r2SCAN predicts that sodium phosphide [P2_13, no. 198] has a cell volume (16 atoms) of 336.2 Å³. HSE06 gives Ta3O8 [Pmc21] a cell volume (Z = 4) of 590.0 Å³. r2SCAN+rVV10 gives nickel trichloride [R-3, no. 148] a cell volume (hexagonal axes, 24 atoms) of 490.9 Å³ and a volume per atom of 20.45 Å³. r2SCAN predicts that intermetallic Sr2PtZn3 [Fmmm, no. 69] has a cell volume (48 atoms) of 1159 Å³ and a volume per atom of 24.15 Å³.